compound	symmetry	method	result
CeMgScN3	Imm2	r²SCAN	modulus of rigidity (G) 66 GPa; E-modulus 171 GPa
Ca₂Pt	P-62m	r²SCAN	modulus of rigidity (G) 20.9 GPa; E-modulus 55.2 GPa; ν 0.32; crystal density 5.92 g/cc; bulk modulus under hydrostatic loading 51.0 GPa; universal anisotropy factor A_U 0.44
PbSn3Te4	Pm-3m	r²SCAN+rVV10	modulus of rigidity (G) 29 GPa; E-modulus 72 GPa
VO₂	P-1	r²SCAN+U	modulus of rigidity (G) 61 GPa; E-modulus 163 GPa
LiSnBr₃	R3c	r²SCAN+rVV10	modulus of rigidity (G) 6 GPa; E-modulus 15 GPa
Sc₆Ge₂CSe₃	C2/m	r²SCAN	modulus of rigidity (G) 57 GPa; E-modulus 140 GPa
Y₃NiTe	C2/m	r²SCAN+rVV10	modulus of rigidity (G) 31.4 GPa; E-modulus 80.2 GPa; ν 0.28; crystal density 5.86 g/cc; bulk modulus under hydrostatic loading 59.6 GPa; universal anisotropy factor A_U 0.26
Ba₂MgBi₂	Ibam	r²SCAN+rVV10	modulus of rigidity (G) 15.8 GPa; E-modulus 40.5 GPa; ν 0.29; crystal density 6.08 g/cc; bulk modulus under hydrostatic loading 31.5 GPa; universal anisotropy factor A_U 0.37
Rb₂AgTaS₄	Fddd	r²SCAN+rVV10	modulus of rigidity (G) 9.6 GPa; E-modulus 24.9 GPa; ν 0.29; crystal density 4.21 g/cc; bulk modulus under hydrostatic loading 19.1 GPa; universal anisotropy factor A_U 1.5
Y₂IrAu	Fm-3m	r²SCAN	modulus of rigidity (G) 37.5 GPa; E-modulus 102 GPa; ν 0.35; crystal density 11 g/cc; bulk modulus under hydrostatic loading 116 GPa; universal anisotropy factor A_U 0.00
Sc₆O	P-31m	r²SCAN	modulus of rigidity (G) 45.0 GPa; E-modulus 112 GPa; ν 0.24; crystal density 3.24 g/cc; bulk modulus under hydrostatic loading 72.8 GPa; universal anisotropy factor A_U 0.11
Sc₂IrAgC	P4/mmm	r²SCAN	modulus of rigidity (G) 77.5 GPa; E-modulus 197 GPa; ν 0.27; crystal density 8.16 g/cc; bulk modulus under hydrostatic loading 133 GPa; universal anisotropy factor A_U 1.4
Mg2Ni9O13	C2/m	r²SCAN+U	modulus of rigidity (G) 68.4 GPa; E-modulus 183 GPa; ν 0.34; crystal density 5.90 g/cc; bulk modulus under hydrostatic loading 184 GPa; universal anisotropy factor A_U 0.61
YRhGa₂	Cmcm	r²SCAN	modulus of rigidity (G) 27.5 GPa; E-modulus 76.0 GPa; ν 0.38; crystal density 7.61 g/cc; bulk modulus under hydrostatic loading 102 GPa; universal anisotropy factor A_U 8.4
TlPb3Se4	Pm-3m	r²SCAN+rVV10	modulus of rigidity (G) 22 GPa; E-modulus 59 GPa
Hf₂ZrIn	I4/mmm	r²SCAN	modulus of rigidity (G) 59.0 GPa; E-modulus 149 GPa; ν 0.26; crystal density 10.6 g/cc; bulk modulus under hydrostatic loading 104 GPa; universal anisotropy factor A_U 0.65